intermetallic SrPt2Be2 (Fddd) | DFT (r2SCAN) | E above hull 0.0 meV/atom | crystal binding energy relative to isolated atoms 4.97 eV/atom | N(EF) 0.09 per eV per atom | band-structure Sommerfeld coefficient γ_band 1.10 mJ/(mol K²) | ρ_calc 9.45 g/cm^3 | DFT+SOC formation energy -0.798 eV/atom
HgPuI2 (R3m) | r2SCAN+rVV10 | E above hull 136 meV/atom | crystal binding energy relative to isolated atoms 2.78 eV/atom | N(EF) 0.35 per eV per atom | band-structure Sommerfeld coefficient γ_band 3.28 mJ/(mol K²) | ρ_calc 7.73 g/cm^3 | DFT+SOC formation energy -0.874 eV/atom
Ti2Fe4Al3 (P-3m1) | DFT (r2SCAN) | E above hull 22 meV/atom | crystal binding energy relative to isolated atoms 4.61 eV/atom | N(EF) 0.17 per eV per atom | band-structure Sommerfeld coefficient γ_band 3.69 mJ/(mol K²) | ρ_calc 5.87 g/cm^3
gadolinium osmium silicide GdOs2Si2 (I4/mmm) | DFT (r2SCAN) | E above hull 0.0 meV/atom | crystal binding energy relative to isolated atoms 6.68 eV/atom | N(EF) 0.54 per eV per atom | band-structure Sommerfeld coefficient γ_band 6.35 mJ/(mol K²) | ρ_calc 11.7 g/cm^3 | DFT+SOC formation energy -0.746 eV/atom
intermetallic Sc6RhGa5 (Cmmm) | DFT (r2SCAN) | E above hull 41 meV/atom | crystal binding energy relative to isolated atoms 4.36 eV/atom | N(EF) 0.39 per eV per atom | band-structure Sommerfeld coefficient γ_band 11.0 mJ/(mol K²) | ρ_calc 5.45 g/cm^3
intermetallic Pt3Al2 (P-3m1) | DFT (r2SCAN) | E above hull 70 meV/atom | crystal binding energy relative to isolated atoms 5.77 eV/atom | N(EF) 0.60 per eV per atom | band-structure Sommerfeld coefficient γ_band 7.10 mJ/(mol K²) | ρ_calc 13.7 g/cm^3 | DFT+SOC formation energy -0.883 eV/atom
La2Ni2InAl (Cm) | DFT (r2SCAN) | E above hull 17 meV/atom | crystal binding energy relative to isolated atoms 4.40 eV/atom | N(EF) 0.49 per eV per atom | band-structure Sommerfeld coefficient γ_band 6.96 mJ/(mol K²) | ρ_calc 6.80 g/cm^3
Sc2ZrNbO (P4/mmm) | DFT (r2SCAN) | E above hull 92 meV/atom | crystal binding energy relative to isolated atoms 5.80 eV/atom | N(EF) 0.63 per eV per atom | band-structure Sommerfeld coefficient γ_band 7.40 mJ/(mol K²) | ρ_calc 5.52 g/cm^3
intermetallic Ca3MgIn4 (P4/mmm) | DFT (r2SCAN) | E above hull 52 meV/atom | crystal binding energy relative to isolated atoms 2.67 eV/atom | N(EF) 0.35 per eV per atom | band-structure Sommerfeld coefficient γ_band 6.72 mJ/(mol K²) | ρ_calc 4.69 g/cm^3
intermetallic Sc4Pt2Sn (P6_3/mmc) | DFT (r2SCAN) | E above hull 83 meV/atom | crystal binding energy relative to isolated atoms 5.37 eV/atom | N(EF) 0.39 per eV per atom | band-structure Sommerfeld coefficient γ_band 6.51 mJ/(mol K²) | ρ_calc 8.07 g/cm^3 | DFT+SOC formation energy -0.974 eV/atom
Ca2RuIr3Ga4 (P-4m2) | DFT (r2SCAN) | E above hull 45 meV/atom | crystal binding energy relative to isolated atoms 4.88 eV/atom | N(EF) 0.45 per eV per atom | band-structure Sommerfeld coefficient γ_band 10.5 mJ/(mol K²) | ρ_calc 9.47 g/cm^3 | DFT+SOC formation energy -0.546 eV/atom
FeCoGaAl (I-4m2) | DFT (r2SCAN) | E above hull 101 meV/atom | crystal binding energy relative to isolated atoms 4.18 eV/atom | N(EF) 0.25 per eV per atom | band-structure Sommerfeld coefficient γ_band 2.32 mJ/(mol K²) | ρ_calc 7.30 g/cm^3
BiSc4Te3 (I4/mmm) | r2SCAN+rVV10 | E above hull 56 meV/atom | crystal binding energy relative to isolated atoms 4.55 eV/atom | N(EF) 0.62 per eV per atom | band-structure Sommerfeld coefficient γ_band 11.68 mJ/(mol K²) | ρ_calc 6.27 g/cm^3 | DFT+SOC formation energy -1.176 eV/atom
intermetallic Sc2Ni3Zn (P6_3/mmc) | DFT (r2SCAN) | E above hull 1 meV/atom | crystal binding energy relative to isolated atoms 4.40 eV/atom | N(EF) 0.60 per eV per atom | band-structure Sommerfeld coefficient γ_band 8.46 mJ/(mol K²) | ρ_calc 6.53 g/cm^3
intermetallic Fe14CoZn (Cmmm) | DFT (r2SCAN) | E above hull 9 meV/atom | crystal binding energy relative to isolated atoms 4.50 eV/atom | N(EF) 0.54 per eV per atom | band-structure Sommerfeld coefficient γ_band 20.5 mJ/(mol K²) | ρ_calc 8.01 g/cm^3
LaIrSb (Pnma) | DFT (r2SCAN) | E above hull 42 meV/atom | crystal binding energy relative to isolated atoms 5.52 eV/atom | N(EF) 0.57 per eV per atom | band-structure Sommerfeld coefficient γ_band 4.02 mJ/(mol K²) | ρ_calc 10.73 g/cm^3 | DFT+SOC formation energy -0.978 eV/atom
CaYCu (I4mm) | DFT (r2SCAN) | E above hull 107 meV/atom | crystal binding energy relative to isolated atoms 3.42 eV/atom | N(EF) 0.73 per eV per atom | band-structure Sommerfeld coefficient γ_band 5.13 mJ/(mol K²) | ρ_calc 3.96 g/cm^3
intermetallic CaAl (Cmcm) | DFT (r2SCAN) | E above hull 31 meV/atom | crystal binding energy relative to isolated atoms 3.10 eV/atom | N(EF) 0.44 per eV per atom | band-structure Sommerfeld coefficient γ_band 2.10 mJ/(mol K²) | ρ_calc 2.03 g/cm^3
hafnium palladium antimonide Hf3Pd4Sb4 (Pm) | DFT (r2SCAN) | E above hull 108 meV/atom | crystal binding energy relative to isolated atoms 4.80 eV/atom | N(EF) 0.14 per eV per atom | band-structure Sommerfeld coefficient γ_band 3.5 mJ/(mol K²) | ρ_calc 10.55 g/cm^3 | DFT+SOC formation energy -0.639 eV/atom
lanthanum cobalt germanide La2Co3Ge5 (Ibam) | DFT (r2SCAN) | E above hull 20 meV/atom | crystal binding energy relative to isolated atoms 4.68 eV/atom | N(EF) 0.55 per eV per atom | band-structure Sommerfeld coefficient γ_band 13.0 mJ/(mol K²) | ρ_calc 7.75 g/cm^3
intermetallic TiNbGa2 (P4/mmm) | DFT (r2SCAN) | E above hull 42 meV/atom | crystal binding energy relative to isolated atoms 4.64 eV/atom | N(EF) 0.44 per eV per atom | band-structure Sommerfeld coefficient γ_band 4.16 mJ/(mol K²) | ρ_calc 7.35 g/cm^3
intermetallic CePd2In4 (Pnma) | DFT (r2SCAN) | E above hull 0.0 meV/atom | crystal binding energy relative to isolated atoms 3.77 eV/atom | N(EF) 0.38 per eV per atom | band-structure Sommerfeld coefficient γ_band 6.30 mJ/(mol K²) | ρ_calc 8.79 g/cm^3
indium chromium bromide In4CrBr7 (C2/m) | r2SCAN+U+rVV10 | E above hull 49 meV/atom | N(EF) 0.26 per eV per atom | band-structure Sommerfeld coefficient γ_band 7.3 mJ/(mol K²) | ρ_calc 4.94 g/cm^3
intermetallic Y2CuIn8 (P4/mmm) | DFT (r2SCAN) | E above hull 19 meV/atom | crystal binding energy relative to isolated atoms 3.23 eV/atom | N(EF) 0.34 per eV per atom | band-structure Sommerfeld coefficient γ_band 8.9 mJ/(mol K²) | ρ_calc 7.40 g/cm^3